Calculated properties

r2SCAN+rVV10 run on triclinic CoMoCl5 (space group No. 2) finished: unit cell volume = 316.4 Å³, number of atoms in the cell = 14
LAK run on tetragonal HgSnN2 (space group No. 122) finished: unit cell volume = 270.8 Å³, number of formula units Z = 4
rev-vdW-DF2 run on tetragonal MnFeS2 (space group No. 115) (remark: doubtful) finished: unit cell volume (4 atoms) = 67.92 Å³
AM05 run on cubic C (space group No. 227) finished: unit cell volume = 44.73 Å³, number of atoms in the cell = 8, volume per atom = 5.591 Å³
PET-OMat-S (machine-learned potential) run on Nb2RuIrO8 (space group Imm2) finished: unit cell volume = 277.9 Å³, number of formula units Z = 2, volume per atom = 11.58 Å³
r2SCAN+rVV10 run on tetragonal Mg8Ag6AlGa (space group No. 139) finished: unit cell volume = 575.6 Å³, number of atoms in the cell = 32, volume per atom = 17.99 Å³
r2SCAN+rVV10 run on LaAgAs2 (space group Imm2) finished: unit cell volume (Z = 4) = 360.2 Å³, volume per atom = 22.51 Å³
r2SCAN run on Nd2Ir2O7 (space group Fd-3m) finished: unit cell volume = 1122 Å³, number of atoms in the cell = 88
r2SCAN run on cubic La3MgO (space group No. 221) finished: unit cell volume = 134.3 Å³, number of formula units Z = 1, volume per atom = 26.87 Å³
MACE-MPA-0 (machine-learned potential) run on Ta2V2CN3 (space group C2/m) finished: unit cell volume (16 atoms) = 158.3 Å³
r2SCAN+U run on KNaBaCu4O8 (space group P21/m) finished: unit cell volume = 903.6 Å³, number of atoms in the cell = 60
MACE-MPA-0 (machine-learned potential) run on triclinic Li2H6SeSO10 (space group No. 1) finished: unit cell volume (Z = 1) = 216.7 Å³, volume per atom = 10.83 Å³